Calculated properties

| formula | space group | system | theory | frequency below which heat is carried in 100 nm grains (50%) [cm-1] | frequency below which heat is carried in 100 nm grains (90%) [cm-1] |
|---|---|---|---|---|---|
| InAl(BO3)2 | R-3 | at 300 K | r²SCAN | 129 | 353 |
| calcium silver vanadium oxide (CaAgVO4) | Pnma, #62 | temperature: 300 K | r²SCAN | 78 | 262 |
| copper chromium selenide (CuCr5Se8) | F-43m, #216 | temperature: 300 K | r²SCAN | 50 | 113 |
| barium calcium zinc antimonide (BaCaZnSb2) | Cmc2_1, #36 | temperature: 300 K | r2SCAN+rVV10 | 56 | 125 |
| vanadyl selenite | P2_1/c, #14 | temperature: 300 K | r2SCAN+U | 82 | 449 |
| CdI2-type platinic oxide | - | temperature: 300 K | r2SCAN+rVV10 | 144 | 249 |
| SrCaTi2Ge2O10 | P21 | at 300 K | r²SCAN | 82 | 379 |
| Mg2P2Se6 | C2/m, #12 | temperature: 300 K | r2SCAN+rVV10 | 52 | 101 |
| Be3Mn4Si3O12S | P-43n | at 300 K | r2SCAN+U | 80 | 191 |
| AuGaO2 | R-3m | at 300 K | r²SCAN | 102 | 276 |
| BNaO8Si3 | P-1, #2 | temperature: 300 K | r²SCAN | 79 | 435 |
| chalcopyrite silver gallium disulfide | - | temperature: 300 K | r²SCAN | 42 | 127 |
| double perovskite CaIrO6Sr2 | - | temperature: 600 K | r²SCAN | 58 | 145 |
| BaSr2Si3O9 | P-1 | at 600 K | r²SCAN | 62 | 461 |
| TiV2O4 | Fd-3m | at 600 K | r2SCAN+U | 117 | 267 |
| double perovskite Lu2MnNiO6 | - | temperature: 600 K | r2SCAN+U | 70 | 279 |